CdTe was studied in PBE, where its cell volume (8 atoms) equals 294.3 Å³.
Within PBEsol, InHg2CuS4 (Cm, #8) is found to have a cell volume (Z = 2) of 368.0 Å³.
ZnHgSTe (Cm, #8) was studied in PET-MAD-S 1.6 (machine-learned potential), where its cell volume equals 432.3 Å³ and its number of formula units Z equals 4.
rutile-type TaO2 was studied in LDA, where its cell volume equals 68.93 Å³ and its number of atoms in the cell equals 6.
ZnAg5Pd6 (P4/mmm, #123) was studied in r2SCAN, where its cell volume equals 188.3 Å³, its number of formula units Z equals 1 and its volume per atom equals 15.69 Å³.
Within r2SCAN, Hf2SiGeO8 (I-4m2) is found to have a cell volume (24 atoms) of 268.8 Å³.
Within HSEsol, Ba3SeO6 (C2/m) is found to have a cell volume of 304.8 Å³ and a number of formula units Z of 2.
Ca3GeF2 (Cmcm, #63) was studied in LDA, where its cell volume (Z = 4) equals 495.0 Å³.
Within Hartree-Fock, Ti2CaO5 (C2, #5) is found to have a cell volume (48 atoms) of 575.4 Å³.
D022-Ga3Ti (I4/mmm, #139) was studied in MACE-MPA-0 (machine-learned potential), where its cell volume (Z = 2) equals 124.8 Å³ and its volume per atom equals 15.60 Å³.
AgYCs2F6 (Fm-3m, #225) was studied in PET-MAD-S 1.6 (machine-learned potential), where its cell volume (40 atoms) equals 788.7 Å³.
Within r²SCAN+rVV10, Ti2W2STe7 (P3m1, #156) is found to have a cell volume of 308.4 Å³ and a number of formula units Z of 1.
Within r²SCAN+U, VO (Pbcm, #57) is found to have a cell volume (8 atoms) of 79.84 Å³.
Within PBEsol, Pd4W (I4/m, #87) is found to have a cell volume (10 atoms) of 145.3 Å³.
Within PBE, NbBiSr2S6 (P4/mmm, #123) is found to have a cell volume of 260.4 Å³ and a number of formula units Z of 1.
La2AgPb (Fm-3m) was studied in HSE06, where its cell volume (16 atoms) equals 484.6 Å³ and its volume per atom equals 30.29 Å³.
Within PBEsol, ordered Mg0.875Hg0.125O (Cmmm, #65) is found to have a cell volume of 323.8 Å³ and a number of atoms in the cell of 32.
Within BLYP, HgSr2P2 (I4/mmm, #139) is found to have a cell volume (Z = 2) of 330.9 Å³ and a volume per atom of 33.09 Å³.
Within PBEsol, Cs2MoBr6 (Fm-3m) is found to have a cell volume of 1192 Å³ and a number of formula units Z of 4.
LiZn6Al17Te32 (P-4) was studied in HSE06, where its cell volume equals 1746 Å³ and its number of atoms in the cell equals 56.
GaAlCu2S4 (I-4, #82) was studied in PET-OMAD-S (machine-learned potential), where its cell volume equals 290.5 Å³ and its number of formula units Z equals 2.
Within r2SCAN, Al2Ru4TaTi (P4/mmm, #123) is found to have a cell volume (8 atoms) of 113.5 Å³ and a volume per atom of 14.19 Å³.
Within r2SCAN, Zn5Te4Se (I-4, #82) is found to have a cell volume of 546.2 Å³, a number of formula units Z of 2 and a volume per atom of 27.31 Å³.
Within PBEsol, Cs2Ca2PAs (I-4m2) is found to have a cell volume (48 atoms) of 1664 Å³.